First-principles data

cubic Ir₂TiMg in Fm-3m by r²SCAN → unit cell volume 233.0 Å³, number of formula units Z 4